Within r2SCAN+rVV10, Pm-3n V3Sn(100) on Fd-3m TiW(100) [bcc (100)] is found to have a work of separation of 4.14 J/m², a shortest distance across of 2.50 Å and a contact potential of -0.10 eV.

a strontium cyanamide (01-12) [R-3m]/molybdenum diselenide (0001) [P63/mmc] junction was studied in r2SCAN+rVV10, where its work of separation equals 0.340 J/m², its shortest distance across equals 3.26 Å and its interface dipole equals -0.394 eV.

a barium oxide (100) [Fm-3m]/cesium auride (100) [Pm-3m] junction was studied in r2SCAN+rVV10, where its work of separation equals 0.32 J/m², its shortest distance across equals 2.82 Å and its interface dipole equals -1.13 eV.

a Ga7Te10(01-12) [R32]/InGaAs2(112) [P-4m2] [zincblende (110)] junction was studied in r2SCAN+rVV10, where its work of separation equals 0.60 J/m², its shortest distance across equals 2.41 Å and its interface dipole equals 0.10 eV.

a tungsten diboride (0001) [P63/mmc]/Zr2Ni(110) [I4/mcm] junction was studied in r2SCAN+rVV10, where its work of separation equals 6.01 J/m², its shortest distance across equals 2.44 Å and its contact potential equals 2.91 eV.

a NdZn(110) [Pm-3m]/hafnium diboride (10-11) [P6/mmm] junction was studied in r2SCAN+rVV10, where its work of separation equals 2.92 J/m², its shortest distance across equals 2.21 Å and its contact potential equals -1.00 eV.

Within r2SCAN+rVV10, Fm-3m NaCl(100) on F-43m ErNiSb(100) is found to have a work of separation of 0.454 J/m², a shortest distance across of 2.36 Å and an interface dipole of -1.43 eV.

Within r2SCAN+rVV10, a hafnium oxide (10-1) [P21/c]/RbTbSe2(10-11) [R-3m] junction is found to have a work of separation of 0.89 J/m², a shortest distance across of 2.25 Å and an interface dipole of 1.15 eV.

a calcium fluoride (110) [Fm-3m]/cadmium telluride (110) [F-43m] junction was studied in r2SCAN+rVV10, where its work of separation equals 0.257 J/m², its shortest distance across equals 2.26 Å and its interface dipole equals -1.23 eV.

Within r2SCAN+rVV10, a PtSb(10-11) [P63/mmc]/ScPdSb(100) [F-43m] junction (remark: this method failed a lab check: work of separation) is found to have a work of separation of 2.27 J/m².

Within r2SCAN+rVV10, a zinc tin arsenide (110) [I-42d]/silver indium sulfide (110) [I-42d] junction is found to have a work of separation of 1.35 J/m², a shortest distance across of 2.40 Å and an interface dipole of -0.30 eV.

a neodymium oxychloride (001) [P4/nmm]/zinc telluride (100) [F-43m] junction was studied in r2SCAN+rVV10, where its work of separation equals 0.20 J/m², its shortest distance across equals 2.92 Å and its interface dipole equals -0.38 eV.

a two-layer VS2Cl2 slab was studied in r2SCAN+rVV10 (remark: this method failed a lab check: work of separation), where its work of separation equals 0.224 J/m².

a PtSb(10-11) [P63/mmc]/zirconium trisulfide (001) [P21/m] junction was studied in r2SCAN+rVV10 (remark: this method failed a lab check: work of separation), where its work of separation equals 0.68 J/m².

a cobalt monosilicide (110) [P213]/cobalt(100) [Fm-3m] junction, fit 3 was studied in r2SCAN+rVV10, where its work of separation equals 3.92 J/m², its shortest distance across equals 2.20 Å and its contact potential equals 0.683 eV.

Within r2SCAN+rVV10, a tungsten disulfide (0001) [P63/mmc]/potassium magnesium hydride (110) [Pm-3m] junction is found to have a work of separation of 0.241 J/m², a shortest distance across of 2.78 Å and an interface dipole of -0.00607 eV.